Simulation summary

Fm-3m Pt(100) deposited on F-43m InAs(100) / r²SCAN+rVV10 / shortest distance across 2.41 Å / interface dipole 0.241 eV